First-principles data

Compound	Space group	Method	Result
tetragonal LiPb2OsO6	I4/m, #87	r2SCAN meta-GGA	magnetic moment 0.00 μ_B/atom
orthorhombic Pd2Pt2SiGe	Imma, #74	r2SCAN meta-GGA	mean density of states in a window of roughly ±0.4 eV centred on E_F 0.203 states/eV per atom; modulus of rigidity (Hill average) 30.90 GPa; VRH Young's modulus 87.61 GPa; maximum zone-centre vibrational frequency of the computational cell 419.1 cm^-1; ΔH_mix relative to PdPtGe (P4/nmm) and PdPtSi (P4/nmm) 4.269 meV/atom; Poisson's ratio from the Hill-averaged bulk and shear moduli 0.418